{"compound": "tetragonal K3ZnH5", "space_group": "I4/mcm", "system": "(100) surface plane, K-terminated, with 2 H beneath", "method": "r2SCAN meta-GGA", "average surface stress (fxx + fyy)/2 (positive in tension) [N/m]": 0.1}
{"compound": "monoclinic TaS3", "space_group": "C2/m", "method": "r2SCAN+rVV10", "E_exf per unit area [meV/Å^2]": 22.3, "E_exf (no vdW term) [meV/Å^2]": 1.7}